orthorhombic Y2O2(CO3) (No. 40) by r²SCAN -> formation energy relative to the convex hull 34 meV/atom, cohesive energy Ec 6.81 eV/atom, crystal density 4.62 g/cc
tetragonal CuH4WNS4 (No. 82) by rVV10 -> electron effective mass m* 2.35 mₑ
SrAg2GeSe2S2 (C2) by r²SCAN -> dE_g/dP -36.1 meV/GPa, computed band gap volume deformation potential 1.36 eV, computed rate of change of the minimum vertical gap with the natural logarithm of volume 2.27 eV, incompressibility K 37.8 GPa
cubic ordered HgTe0.25S0.75 (No. 215) by SOGGA11 -> bulk elastic modulus 35 GPa
monoclinic TiS3 (No. 11), (001) surface plane, terminated by 2 S, with Ti beneath by r2SCAN+rVV10 -> surface relaxation Δz of the outer S atoms (relative to the slab center, outward positive) 0.01 Å
cubic TeN2 (No. 227) by HSE -> average volume per atom 25.3 Å^3/atom
hexagonal Zr6RhSn2 (No. 189) by r²SCAN -> ⟨V_Bader⟩(Zr) 18.3 Å3, ⟨V_Bader⟩(Rh) 26.6 Å3, ⟨V_Bader⟩(Sn) 30.4 Å3
tetragonal Rb2KCdBr5 (No. 140) by r2SCAN+rVV10 -> computed smallest direct gap 3.48 eV
hexagonal Dy3FeGaSe7 (No. 173) by r²SCAN -> rigidity modulus 28.0 GPa, Young's modulus E 72.1 GPa, Poisson's ratio 0.29, crystal density 6.91 g/cc, incompressibility K 56.7 GPa, universal anisotropic index 0.00
monoclinic Y2Pd3Au2 (No. 12) by r²SCAN -> unscreened free-carrier plasma energy ħω_p 3.72 eV, minimum unscreened plasma energy over polarizations 3.35 eV, energy of the lowest plasmon mode 10.64 eV, αs (opaque sample) 48 %, luminous transmittance T_lum for a 10 nm thin film 33 %, hyperbolic window width 0.00 eV
monoclinic LiTa3O8 (No. 15), positive charge carriers (holes) by HSE06 + SOC -> (S²σ/τ)_max at T = 300 K 7.7 ×10¹⁰ W/(m K² s), (S²σ/τ)_max at T = 600 K 15 ×10¹⁰ W/(m K² s), (S²σ/τ)_max at T = 900 K 18 ×10¹⁰ W/(m K² s)
tetragonal Pb2SnSiAs4 (No. 82) by PET-MAD-S 1.6 (machine-learned potential) -> elastic tensor component C11 86.44 GPa, elastic tensor component C12 54.40 GPa, elastic tensor component C13 33.80 GPa, elastic tensor component C33 28.10 GPa, elastic tensor component C44 13.41 GPa
AlPO4 (P21) by r²SCAN -> powder SHG coefficient 0.16 pm/V, maximum SHG coefficient d for parallel pump and harmonic polarizations 0.26 pm/V, Miller's delta 0.122 pm/V
tetragonal BeCd2Hg2Se5 (No. 119) by PET-OMat-S (machine-learned potential) -> formation energy per atom -0.43 eV/atom
ScAl3N4(010) [Cm] [wurtzite (11-20)] with a Ru(10-11) [P6_3/mmc] overlayer by r2SCAN+rVV10 (remark: this method failed a lab check: work of separation) -> separation work 2.60 J/m^2
orthorhombic La6RhZn5 (No. 71) by r²SCAN -> reflectance dip wavelength 660 nm, reflectance at the dip 56 %